[r2SCAN with hybrid band edges] amorphous Sr0.7Al0.3O0.84N0.21 on 4H-SiC (remark: a learned potential made the glass): hole injection barrier = 0.613 eV
[r2SCAN with hybrid band edges] Ho0.5Sr0.5O1.07N0.12 gate dielectric on GaN (remark: a learned potential made the glass; 4f levels left out): hole injection barrier = -0.625 eV
[r2SCAN with HSE06 band edges] Mn3Pt on a HfSiO4 substrate (remark: a learned potential made the glass; doubtful): φBp = 4.33 eV
[r2SCAN with HSE06 band edges] crystalline Cr3Ru on a HfO2 substrate, with 2 interfacial O atoms per nm² (remark: a learned potential made the glass; doubtful): φBp = 3.842 eV
[r2SCAN with HSE06 band edges] Sr in contact with InAlP2 (001) (remark: this method failed a lab check: a barrier's change between two contacts on one III–V crystal; this method failed a lab check: a barrier's change between two nitrides or other such compounds on Si or Ge): φBp = 1.39 eV
[r2SCAN+rVV10 with HSE06 band edges] TiS2/Bi2Se3 monolayer contact (remark: this method failed a lab check: a barrier's change between two contacts, against spectra): φBp = 0.547 eV
[r2SCAN with hybrid band edges] Ti0.9Ta0.1O2.05 gate dielectric on MoSe2 monolayer (remark: a learned potential made the glass; this method failed its lab check): hole injection barrier = 2.803 eV
[r2SCAN with hybrid band edges] Hf0.7Dy0.3O1.85 gate dielectric on 4H-SiC (remark: a learned potential made the glass; 4f levels left out): hole injection barrier = 2.208 eV
[r2SCAN with HSE06 band edges] crystalline Ni3Tc on amorphous HfO2 (remark: a learned potential made the glass; doubtful): φBp = 3.589 eV
[r2SCAN+rVV10 with HSE06 band edges] P21212 Pd7Se4(100) on C2/c BiO2(100) (remark: this method failed a lab check: a barrier's change between two metals on one substrate): φBp = 2.03 eV
[r2SCAN with HSE06 band edges] Be3Sb on an Al2O3 substrate (remark: a learned potential made the glass; doubtful): φBp = 4.759 eV
[r2SCAN with HSE06 band edges] CoMo on a HfO2 substrate (remark: a learned potential made the glass; doubtful): φBp = 3.83 eV
[r2SCAN with HSE06 band edges] Zr3Ta on amorphous SiO2 (remark: a learned potential made the glass; doubtful): φBp = 5.639 eV
[r2SCAN with hybrid band edges] Tm2O3 gate dielectric on GaN (remark: a learned potential made the glass; 4f levels left out): hole injection barrier = 1.169 eV
[r2SCAN+rVV10 with HSE06 band edges] RhTe2/BiOCl monolayer contact (remark: this method failed a lab check: a barrier's change between two contacts, against spectra): φBp = 3.08 eV
[r2SCAN with HSE06 band edges] crystalline Mo3Ti on a ZrO2 substrate (remark: a learned potential made the glass; doubtful): φBp = 3.939 eV